(001)-oriented tetragonal CaLaBi₆ surface (No. 123), top layer CaBi, then 2 Bi and, on the other side, top layer 2 Bi, then LaBi by r2SCAN+rVV10 => mean surface energy 0.64 J/m², mean tensile surface stress averaged over directions 0.9 N/m
Cu2ZnSiTe2S2 (C2), holes by HSE06 + spin-orbit coupling => Seebeck coefficient at 600 K (doping 1e+18 per cm³) 621 μV/K, Seebeck coefficient at 600 K (doping 1e+19 per cm³) 426 μV/K, Seebeck coefficient at 600 K (doping 1e+20 per cm³) 253 μV/K, Seebeck coefficient at 600 K (doping 1e+21 per cm³) 127 μV/K
orthorhombic K₂CdPo₂ (No. 72) by r2SCAN+rVV10 => field gradient Vzz (K) -0.69 ×10²¹ V/m², field gradient's asymmetry (K) 0.82, quadrupole coupling size (K) 1.00 MHz, highest NQR line (K) 0.554 MHz, field gradient Vzz (Cd) 0.56 ×10²¹ V/m², field gradient's asymmetry (Cd) 0.59
monoclinic Cu₂Ga₂Se₃Te (No. 5) by r2SCAN meta-GGA => lowest optical phonon at the zone centre (negative if imaginary) 63.12 cm⁻¹